First-principles data

When PbGd2I2 (P-3m1, #164) is calculated with r²SCAN+rVV10, the nearest neighbours (Pb–Gd) is 3.08 Å and the nearest neighbours (Gd–I) is 3.20 Å.
When CaPd2SiP (I4mm, #107) is calculated with r2SCAN meta-GGA, the nearest neighbours (Si–P) is 2.23 Å, the nearest neighbours (Pd–Si) is 2.44 Å and the nearest neighbours (Ca–P) is 3.10 Å.
When CrCo3Ni12 (P4/mmm) is calculated with r2SCAN meta-GGA, the nearest neighbours (Ni–Ni) is 2.46 Å, the nearest neighbours (Co–Ni) is 2.47 Å and the nearest neighbours (Cr–Ni) is 2.47 Å.
When Mg2Sn2As3P (C2, #5) is calculated with r²SCAN+rVV10, the nearest neighbours (Sn–P) is 2.53 Å, the nearest neighbours (Mg–P) is 2.54 Å and the nearest neighbours (Sn–As) is 2.60 Å.
When YIr3Zn2 (P6/mmm, #191) is calculated with r2SCAN meta-GGA, the nearest neighbours (Ir–Zn) is 2.53 Å and the nearest neighbours (Y–Zn) is 3.11 Å.
When Ca2YZrAs4 (P2/m, #10) is calculated with r2SCAN meta-GGA, the nearest neighbours (Zr–As) is 2.77 Å, the nearest neighbours (Y–As) is 2.87 Å and the nearest neighbours (Ca–As) is 2.93 Å.
When Ca8PdAu2 (Cm, #8) is calculated with r2SCAN meta-GGA, the nearest neighbours (Ca–Au) is 2.94 Å and the nearest neighbours (Ca–Pd) is 3.02 Å.
We ran r2SCAN meta-GGA on YCuSe2 (C2/m, #12) and found that its nearest neighbours (Cu–Se) is 2.45 Å and its nearest neighbours (Y–Se) is 2.85 Å.
When La2Co2SiC (Immm) is calculated with r2SCAN meta-GGA, the nearest neighbours (Co–C) is 1.77 Å, the nearest neighbours (Co–Si) is 2.35 Å and the nearest neighbours (La–C) is 2.66 Å.
We ran r²SCAN+rVV10 on Rb4TlSbCl12 (P4/mmm) and found that its nearest neighbours (Sb–Cl) is 2.39 Å, its nearest neighbours (Tl–Cl) is 2.58 Å and its nearest neighbours (Rb–Cl) is 3.39 Å.
We ran r2SCAN meta-GGA on Cd2OS (I-42d, #122) and found that its nearest neighbours (Cd–O) is 2.21 Å and its nearest neighbours (Cd–S) is 2.54 Å.
We ran r2SCAN meta-GGA on Ru3Rh3Pt (P63/m, #176) and found that its nearest neighbours (Ru–Pt) is 2.66 Å and its nearest neighbours (Ru–Rh) is 2.67 Å.
We ran r2SCAN meta-GGA on Sc2AuAs (Cmcm, #63) and found that its nearest neighbours (Sc–As) is 2.64 Å and its nearest neighbours (Sc–Au) is 2.78 Å.
When Rh4ZnGa3 (Pmmm, #47) is calculated with r2SCAN meta-GGA, the nearest neighbours (Rh–Ga) is 2.55 Å and the nearest neighbours (Rh–Zn) is 2.59 Å.
We ran r2SCAN meta-GGA on betaII-Li2ZnSiO4 and found that its nearest neighbours (Si–O) is 1.63 Å, its nearest neighbours (Li–O) is 1.92 Å and its nearest neighbours (Zn–O) is 1.97 Å.
When Ag2Ni3(HPO4)(PO4)2 (Ima2, #46) is calculated with r²SCAN+U, the nearest neighbours (H–O) is 1.01 Å, the nearest neighbours (P–O) is 1.50 Å, the nearest neighbours (Ni–O) is 2.01 Å and the nearest neighbours (Ag–O) is 2.38 Å.
When Ti4V2In3C3 (C2/c, #15) is calculated with r2SCAN meta-GGA, the nearest neighbours (V–C) is 2.04 Å, the nearest neighbours (Ti–C) is 2.12 Å and the nearest neighbours (Ti–In) is 2.96 Å.
We ran r2SCAN meta-GGA on Pu2P3N7 (P21212) and found that its nearest neighbours (P–N) is 1.58 Å and its nearest neighbours (Pu–N) is 2.38 Å.
When BaMoF6 (R-3, #148) is calculated with r²SCAN+U, the nearest neighbours (Mo–F) is 1.97 Å and the nearest neighbours (Ba–F) is 2.62 Å.
When Sc2RhIr (P4/mmm, #123) is calculated with r2SCAN meta-GGA, the nearest neighbours (Sc–Ir) is 2.78 Å and the nearest neighbours (Sc–Rh) is 2.78 Å.
When C9H12O4 (P-1) is calculated with r²SCAN+rVV10, the nearest neighbours (H–O) is 1.01 Å, the nearest neighbours (C–H) is 1.08 Å, the nearest neighbours (C–O) is 1.23 Å and the nearest neighbours (C–C) is 1.33 Å.
When Li2GeAt4 (C2/m, #12) is calculated with r²SCAN+rVV10, the nearest neighbours (Li–At) is 2.90 Å and the nearest neighbours (Ge–At) is 3.07 Å.
We ran r2SCAN meta-GGA on Ba3Zn2Ga4 (C2/m) and found that its nearest neighbours (Ga–Ga) is 2.53 Å, its nearest neighbours (Zn–Ga) is 2.56 Å, its nearest neighbours (Ba–Zn) is 3.41 Å and its nearest neighbours (Ba–Ga) is 3.43 Å.
When Zr6Co2Ni (Immm, #71) is calculated with r2SCAN meta-GGA, the nearest neighbours (Zr–Co) is 2.49 Å and the nearest neighbours (Zr–Ni) is 2.70 Å.